Formula & Symmetry & Theory & Result \\
\hline
Pr(0001) on HfN(100) & - & r²SCAN+rVV10 & work of separation per unit area 2.01 J/m^2; shortest interatomic distance across the interface 2.74 angstrom; contact potential difference (CPD) 1.15 eV \\
Sr2Mg2As3 & C2/m & HSE06 + spin-orbit coupling & carrier concentration n = p in the undoped material at 600 K 5.4e+15 cm⁻³; carrier concentration n = p in the undoped material at 900 K 2.6e+17 cm⁻³ \\
Ca3Pt2Ga3 & Cmcm & r²SCAN & formation energy -0.87 eV per atom \\
Cr2(CN2)3 & R-3c & r²SCAN & (s11 + s12) at T = 0 K 6.47 1/TPa; S13 at 0 K -1.05 1/TPa; S33 at 0 K 2.56 1/TPa \\